Simulation summary

At the PBEsol+DMFT level, ScPtPdIn [F-43m, cubic] shows an electronic specific heat coefficient of 4.372 mJ/(mol K²).

According to PBEsol+DMFT, TiTaFeCo [F-43m, cubic] ((001)-plane biaxial strain: -3%, cell clamped out of plane) has an electronic specific heat coefficient of 18.388 mJ/(mol K²).

According to PBEsol+DMFT, Sc5Nb2O12 [C2/m, monoclinic] (ε_biax = -1.5% in the (100) plane) has an electronic specific heat coefficient of 2.89 mJ/(mol K²).

According to PBEsol+DMFT, SbVS4 [C2/m] has an electronic specific heat coefficient of 29.988 mJ/(mol K²).

According to PBEsol+DMFT, ZrTiCoSi2 [I-4m2, tetragonal] has an electronic specific heat coefficient of 25.210 mJ/(mol K²).

At the PBEsol+DMFT level, LuCoPO [P4/nmm, tetragonal] (ε_biax = -1.5% in the (001) plane) shows an electronic specific heat coefficient of 10.044 mJ/(mol K²).

According to PBEsol+DMFT, MgLa3Ru [Pm-3m, cubic] (ε_biax = -0.5% in the (001) plane) has an electronic specific heat coefficient of 8.110 mJ/(mol K²).

According to PBEsol+DMFT, Ti3Ir2Ge3 [P-62m, hexagonal] has an electronic specific heat coefficient of 18.856 mJ/(mol K²).